According to r2SCAN, Na₂SO₃ (space group P3̄, no. 147) has an abs(CQ) for O of 7.54 MHz and a highest zero-field quadrupole resonance frequency of the O nuclei of 2.26 MHz.
According to vdW-DF2, Mg₂CdZnSe₄ (space group I4̄2m, no. 121) has an effective mass of electrons of 0.12 m_0.
According to r2SCAN+U, In₂UBr₆ (space group P2₁/c, no. 14) has an EFG Vzz (In) of 0.64 ×10²¹ V/m², a η of the EFG at In of 0.98, an abs(CQ) for In of 12.0 MHz and a highest zero-field quadrupole resonance frequency of the In nuclei of 1.84 MHz.
According to r2SCAN, Zr₃Ag₂Al₇ (space group R3̄m, no. 166) has a mean imaginary part of the interband dielectric function from 800 to 2500 nm of 36.
According to r2SCAN, BiSc6Se3S2 (space group C2/m) has an EFG Vzz (Bi) of -5.82 ×10²¹ V/m², a η of the EFG at Bi of 0.21, an abs(CQ) for Bi of 59.3 MHz, a highest zero-field quadrupole resonance frequency of the Bi nuclei of 9.85 MHz, an EFG Vzz (S) of -0.85 ×10²¹ V/m² and a η of the EFG at S of 0.74.
At the r2SCAN+U level, AgCoPdO₄ (space group Imma, no. 74) (600 K) shows an a-axis lattice thermal conductivity of 4.8 W/mK, a phonon thermal conductivity along b of 5.6 W/mK and a lattice thermal conductivity along the c axis of 4.1 W/mK.
At the r2SCAN with HSE06 band edges level, stannite Cu₂CdSnSe₄ (space group I4̄2m, no. 121) shows a p-type pinning energy E_pin(p) − E_VBM of 0.18 eV and a depth of the n-type pinning level below EC of -0.05 eV.
According to r2SCAN+U, Ba₃HgMn₂(SO₄)₆ (space group P312, no. 149) (remark: the magnetic order is undecided) has a highest magnetic moment on any atom of 4.33 μ_B, a magnetisation μ0M of 0.22 T and a magnetic energy difference ΔE = E_other − EFM (lowest-energy other order) of 0.0 meV per magnetic atom.
At the r2SCAN level, Nb4ZnSi (space group P4/mcc) shows an elastic stiffness constant C11 of 299 GPa, an elastic stiffness constant C12 of 129 GPa, an elastic stiffness constant C13 of 125 GPa, an elastic stiffness constant C33 of 310 GPa, an elastic stiffness constant C44 of 128 GPa and an elastic stiffness constant C66 of 111 GPa.
According to r2SCAN, Mg₂Zr₂GaAl (space group P6̄m2, no. 187) has an optical absorption per unit volume of a small spherical particle in water between 400 and 700 nm of 13 μm²/μm³ and an optical absorption per unit volume of a small spherical particle in water between 700 and 1350 nm of 4.9 μm²/μm³.
According to LDA, Zr₃Ni₃InSb₂ (space group Imm2, no. 44) has a crystal density of 8.24 g/cc, a formation energy ΔEcp relative to the most competing phases of -11 meV per atom and a DOS at EF of 0.32 per eV per atom.
According to HSE06+D3(BJ), GeSnS₂Te₂ (space group P3̄m1, no. 164) (lattice fixed to that of HfSnS₂Te₂) has a calculated electronic band gap of 0.0 eV.
According to r2SCAN, Cu3TaTe2S2 (space group Cmm2) has a crystal density of 6.09 g/cc, a formation energy ΔEcp relative to the most competing phases of 5 meV per atom and an E_coh of 4.28 eV/atom.
At the r2SCAN+rVV10 level, InGaSn₂S₅ (space group Cmc2₁, no. 36) shows an EFG Vzz (In) of 3.22 ×10²¹ V/m², a η of the EFG at In of 0.18, an abs(CQ) for In of 60.2 MHz, a highest zero-field quadrupole resonance frequency of the In nuclei of 10.0 MHz, an EFG Vzz (Ga) of -3.70 ×10²¹ V/m² and a η of the EFG at Ga of 0.38.
At the r2SCAN level, the (20-1) surface of TaAs2 (space group C2/m) (ending in As over As and Ta) shows a work function φ of 5.1 eV.
At the r2SCAN level, Ca₄MgAg₃ (space group P4/mmm, no. 123) shows an unscreened intraband plasma energy of 5.74 eV, a lowest principal unscreened plasma frequency of 5.61 eV, a position of the lowest plasmon resonance of 9.95 eV, a −ε′/ε″ (633 nm) of 0.98, a solar absorptivity of the opaque material of 29 % and a visible light transmission (VLT) through a 10 nm film of 52 %.
According to HSE06, the (0001) face of Au₃Al₂ (space group R3̄m, no. 166) (10.3 Å thick layer) (remark: doubtful: it includes the strain energy of another functional's geometry) has a surface energy of 0.9 J/m2.
According to r2SCAN with HSE06 band edges, Rh2Sn on Si(001) (remark: this method failed its lab check) has an Ec − EF at the interface of 0.64 eV and an EF − Ev at the interface of 0.48 eV.
At the HSE06 level, MgCd₄Te₂S₃ (space group Cm, no. 8) shows a calculated electronic band gap of 1.6 eV.
According to PBEsol, CsCu2BiCl6 (space group R-3) (at 0.5 GPa) has a minimum optical phonon frequency ω_min at the Γ point (imaginary modes negative) of 14.26 cm-1, a ⟨ε∞⟩ of 3.688, a static refractive index n(0) averaged over directions of 1.921 and a signed birefringence (nε − nω) of -0.354.
According to r2SCAN, TaV2W3Mo6 (space group Cmmm) has a L* of 81, an a* of 1, a yellowness (b*) of 0.00 and a CIELAB chroma C* of 2.
According to r2SCAN + SOC, Mn₂Hg₅ (space group P4/mbm, no. 127) has a magnetocrystalline anisotropy energy per unit volume of -3.99 MJ/m³ and a magnetocrystalline anisotropy energy of -1.8 meV per magnetic atom.
According to r2SCAN, Al₃BC₃ (space group P6₃cm, no. 185) has a phonon contribution to the Helmholtz free energy (T = 50 K) of 102 meV per atom, a phonon contribution to the Helmholtz free energy (T = 100 K) of 101 meV per atom, a phonon contribution to the Helmholtz free energy (T = 200 K) of 97 meV per atom, a phonon contribution to the Helmholtz free energy (T = 298 K) of 89 meV per atom, a phonon contribution to the Helmholtz free energy (T = 600 K) of 32 meV per atom and a phonon contribution to the Helmholtz free energy (T = 1000 K) of -93 meV per atom.
At the r2SCAN+rVV10 level, WTe₂ (space group P6̄m2, no. 187) (600 K) shows a lattice contribution to the thermal conductivity of 9.5 W/mK, an isotopically pure κph of 9.6 W/mK, a κ_lat (grain size 100 nm) of 5.3 W/mK, a lattice heat diffusivity of 6.1 mm²/s, a volumetric heat capacity at constant volume of 1.56 MJ/(m³ K) and a specific-heat-weighted anharmonic phonon linewidth in percent of frequency of 0.80.
According to r2SCAN, Hf₂MoIr (space group Fm3̄m, no. 225) has a calculated electronic band gap of 0.0 eV.
At the r2SCAN+rVV10 level, Cs2UNp2S6 (space group C2/m) shows an energy above hull (E_hull) of 2 meV per atom, an E_coh of 5.17 eV/atom, a crystal density of 5.45 g/cc and a formation enthalpy with spin-orbit coupling of -1.875 eV/atom.
At the r2SCAN + SOC level, Sm4O4Se3 (space group Amm2) shows an intrinsic conductivity normalised by the relaxation time τ at 900 K of 0.00069 ×10¹⁸ per Ω m s.
At the r2SCAN level, CaYZn₁₀ (space group Pmmm, no. 47) shows an elastic stiffness constant C11 of 184 GPa, an elastic stiffness constant C12 of 44.3 GPa, an elastic stiffness constant C13 of 44.6 GPa, an elastic stiffness constant C22 of 139 GPa, an elastic stiffness constant C23 of 50.2 GPa and an elastic stiffness constant C33 of 140 GPa.
According to r2SCAN + SOC, CrSiO₃ (space group C2/c, no. 15) has a magnetocrystalline anisotropy energy per unit volume of 0.068 MJ/m³ and a magnetocrystalline anisotropy energy of 0.024 meV per magnetic atom.
According to r2SCAN+U, NiFe₃Sn₂(PO₄)₆ (space group R3, no. 146) has an energy above hull (E_hull) of 86 meV per atom, a crystal density of 3.92 g/cc and a formation enthalpy with spin-orbit coupling of -2.127 eV/atom.
At the r2SCAN+U level, Ni2FeSbO6 (space group R3) (at 300 K) shows a lattice contribution to the thermal conductivity of 14 W/mK, an isotopically pure κph of 14 W/mK, a κ_lat (grain size 100 nm) of 7.5 W/mK, a lattice heat diffusivity of 4.6 mm²/s, a volumetric heat capacity at constant volume of 3.00 MJ/(m³ K) and a specific-heat-weighted anharmonic phonon linewidth in percent of frequency of 1.3.
According to r2SCAN, LaCo₄B₄ (space group P4₂/n, no. 86) has an abs(CQ) for Co of 26.7 MHz, a highest zero-field quadrupole resonance frequency of the Co nuclei of 5.43 MHz, an EFG Vzz (B) of 1.14 ×10²¹ V/m², a η of the EFG at B of 0.58, an abs(CQ) for B of 1.11 MHz and a highest zero-field quadrupole resonance frequency of the B nuclei of 0.587 MHz.